| compound | space group | case | theory | result |
|---|---|---|---|---|
| L12 Pt3In | Pm-3m | -1.5% biaxial strain in the (001) plane | DFT-r2SCAN | ρλ perpendicular to the c-axis 9.278 10⁻¹⁶ Ω m²; ρλ along the c-axis 10.22 10⁻¹⁶ Ω m²; strain energy 6.283 meV per atom; ⟨σ∥⟩ (tension positive) -4.179 GPa |
| face-centered tetragonal In | - | (001) in-plane biaxial strain of +0.5% | DFT (LDA) | ρλ perpendicular to the c-axis 6.856 10⁻¹⁶ Ω m²; ρλ along the c-axis 7.505 10⁻¹⁶ Ω m² |
| γ-MoC | - | - | DFT-r2SCAN | ρλ perpendicular to the c-axis 16.18 10⁻¹⁶ Ω m²; ρλ along the c-axis 20.14 10⁻¹⁶ Ω m² |
| omega-phase Ti | - | - | DFT-PBEsol | ρλ perpendicular to the c-axis 13.19 10⁻¹⁶ Ω m²; ρλ along the c-axis 15.25 10⁻¹⁶ Ω m² |
| Mo | Im-3m | +2% uniaxial strain along [111] | revPBE | ρλ perpendicular to the c-axis 6.259 10⁻¹⁶ Ω m²; ρλ along the c-axis 6.198 10⁻¹⁶ Ω m²; strain energy 5.279 meV per atom; uniaxial stress (tension positive) 4.728 GPa |
| L10 TiAl | - | - | RPBE | ρλ perpendicular to the c-axis 8.406 10⁻¹⁶ Ω m²; ρλ along the c-axis 10.93 10⁻¹⁶ Ω m² |
| hexagonal ScP2 | P6/mmm | - | DFT-PBEsol | ρλ perpendicular to the c-axis 6.317 10⁻¹⁶ Ω m²; ρλ along the c-axis 13.32 10⁻¹⁶ Ω m² |
| trigonal IrRhPt2 | P3m1 | fixed IrRhAl2 cell | DFT-r2SCAN | ρλ perpendicular to the c-axis 5.058 10⁻¹⁶ Ω m²; ρλ along the c-axis 6.781 10⁻¹⁶ Ω m² |
| hexagonal AlC2 | P6/mmm | fixed AlB2 cell | AM05 | ρλ perpendicular to the c-axis 3.105 10⁻¹⁶ Ω m²; ρλ along the c-axis 7.056 10⁻¹⁶ Ω m² |
| beta-LiAl | - | (001) in-plane biaxial strain of +2% | DFT-PBEsol | ρλ perpendicular to the c-axis 28.80 10⁻¹⁶ Ω m²; ρλ along the c-axis 55.38 10⁻¹⁶ Ω m²; strain energy 2.039 meV per atom; ⟨σ∥⟩ (tension positive) 1.149 GPa |
| Pd | Fm-3m | +2.25% biaxial strain in the (001) plane, other dimensions held | DFT-r2SCAN | ρλ perpendicular to the c-axis 4.584 10⁻¹⁶ Ω m²; ρλ along the c-axis 4.676 10⁻¹⁶ Ω m²; strain energy 16.64 meV per atom; ⟨σ∥⟩ (tension positive) 7.405 GPa |
| tetragonal TiAl2 | I4/mmm | - | DFT-PBEsol | ρλ perpendicular to the c-axis 13.07 10⁻¹⁶ Ω m²; ρλ along the c-axis 13.60 10⁻¹⁶ Ω m² |
| CsCl-type ScRu | - | (001) in-plane biaxial strain of +1% | DFT (LDA) | ρλ perpendicular to the c-axis 6.261 10⁻¹⁶ Ω m²; ρλ along the c-axis 6.107 10⁻¹⁶ Ω m²; strain energy 2.618 meV per atom; ⟨σ∥⟩ (tension positive) 2.826 GPa |
| NaCl-type LaS | - | (001) in-plane biaxial strain of +2% | DFT-r2SCAN | ρλ perpendicular to the c-axis 12.11 10⁻¹⁶ Ω m²; ρλ along the c-axis 10.92 10⁻¹⁶ Ω m²; strain energy 13.25 meV per atom; ⟨σ∥⟩ (tension positive) 3.894 GPa |
| hexagonal PdTe | - | (0001) in-plane biaxial strain of +0.75% | DFT-PBEsol | ρλ perpendicular to the c-axis 11.50 10⁻¹⁶ Ω m²; ρλ along the c-axis 6.768 10⁻¹⁶ Ω m²; strain energy 1.372 meV per atom; ⟨σ∥⟩ (tension positive) 1.348 GPa |
| rock-salt HfN | Fm-3m | +3% biaxial strain in the (001) plane | DFT-PBEsol | ρλ perpendicular to the c-axis 6.971 10⁻¹⁶ Ω m²; ρλ along the c-axis 6.430 10⁻¹⁶ Ω m²; strain energy 39.37 meV per atom; ⟨σ∥⟩ (tension positive) 17.30 GPa |
| D022 TiAl3 | - | - | DFT-PBEsol | ρλ perpendicular to the c-axis 14.04 10⁻¹⁶ Ω m²; ρλ along the c-axis 14.76 10⁻¹⁶ Ω m² |
| NiRu | P4/mmm | - | DFT-PBEsol | ρλ perpendicular to the c-axis 4.288 10⁻¹⁶ Ω m²; ρλ along the c-axis 4.430 10⁻¹⁶ Ω m² |
| hexagonal MgB2 | - | - | DFT-r2SCAN | ρλ perpendicular to the c-axis 8.564 10⁻¹⁶ Ω m²; ρλ along the c-axis 11.03 10⁻¹⁶ Ω m² |
| hexagonal TiWN2 | P-6m2 | - | DFT-r2SCAN | ρλ perpendicular to the c-axis 42.61 10⁻¹⁶ Ω m²; ρλ along the c-axis 78.35 10⁻¹⁶ Ω m² |
| fcc Al | - | under uniaxial strain of -2% in the [001] direction | DFT-PBE | ρλ perpendicular to the c-axis 5.038 10⁻¹⁶ Ω m²; ρλ along the c-axis 5.242 10⁻¹⁶ Ω m²; uniaxial stress (tension positive) -1.866 GPa |
| alpha-Ta | - | (001) in-plane biaxial strain of -0.75% | DFT-PBEsol | ρλ perpendicular to the c-axis 4.056 10⁻¹⁶ Ω m²; ρλ along the c-axis 4.227 10⁻¹⁶ Ω m²; strain energy 1.616 meV per atom; ⟨σ∥⟩ (tension positive) -1.916 GPa |
| tetragonal PtAl | I41/amd | fixed PtCu cell | DFT-r2SCAN | ρλ perpendicular to the c-axis 11.65 10⁻¹⁶ Ω m²; ρλ along the c-axis 13.73 10⁻¹⁶ Ω m² |
| L12 HfRh3 | - | biaxially strained by -3.6% in the (001) plane, cell otherwise fixed | DFT-r2SCAN | ρλ perpendicular to the c-axis 6.876 10⁻¹⁶ Ω m²; ρλ along the c-axis 7.337 10⁻¹⁶ Ω m²; strain energy 72.90 meV per atom; ⟨σ∥⟩ (tension positive) -23.75 GPa |